First-principles data

Pd4TlSb2As (space group Imm2) by r2SCAN → spectral width of the hyperbolic regime 0.00 eV, absorptive part ε2 of the interband dielectric function averaged from 800 to 2500 nm 51
Sc-Pt-In compound Sc4Pt3In (space group R-3m) by OFR2 → density of states N(E) averaged over approximately EF ± 0.2 eV 0.583 states/eV per atom
tetragonal BaO2 by r2SCAN → phonon free energy Fph(50 K) 46 meV per atom, phonon free energy Fph(100 K) 43 meV per atom, phonon free energy Fph(200 K) 26 meV per atom, phonon free energy Fph(298 K) 0.0 meV per atom, phonon free energy Fph(600 K) -121 meV per atom, phonon free energy Fph(1000 K) -338 meV per atom
Cu2Sb-type MnAlGe (space group P4/nmm), -2% [001] uniaxial strain by SevenNet-0 (machine-learned potential) → lowest zone-centre optic mode frequency (negative when imaginary) 86.64 cm^-1
strontium palladium silicide (SrPd12Si6) (space group R-3m) by r2SCAN → plasma frequency 3.15 eV, rms Fermi velocity ⟨v_F²⟩^(1/2) 3.80 ×10⁵ m/s, ρ0 × λ 20.5 ×10⁻¹⁶ Ω m², minimum unscreened plasma frequency 3.09 eV, largest principal plasma frequency 3.27 eV, ρ × λ (best axis) 19.0 ×10⁻¹⁶ Ω m²
Pd7CuP2 (space group I4/mmm) by r2SCAN (remark: metallic, and in good metals electrons carry most of the heat) → bulk/shear modulus ratio 3.38, longitudinal sound velocity vL 4.96 km/s, shear wave velocity 2.29 km/s, mean sound velocity vm 2.58 km/s, ΘD 312 K, minimum lattice thermal conductivity κ_min 0.88 W m⁻¹ K⁻¹
Fm-3m SrS(100) on P21/c GeS2(001) by r2SCAN+rVV10 → separation work 0.26 J m-2, shortest interfacial contact distance 3.24 Å, interface dipole potential -0.21 eV
Sr-Zn-In compound SrZn2In (space group Pmma) by r2SCAN → nearest-neighbour Zn–Zn distance 2.63 Å, distance between the nearest zinc and indium atoms 2.84 Å, distance between the nearest strontium and zinc atoms 3.19 Å